- MgCd3S4 (space group P-43m): PBEsol, with HSE06's band energies hole momentum relaxation time 15 fs, hole mobility μh along the most favorable axis, calculated with full matrix elements 22 cm²/Vs, abs(S) at nh = 10¹⁸ cm⁻³ (same model) 560 uV/K, hole density-of-states effective mass (HSE06 bands) 2.02 m_e, weighted electron mobility μ(m*_DOS/me)^(3/2) 27 cm²/Vs, hole mobility weighted by the density-of-states effective mass to the power 3/2 63 cm²/Vs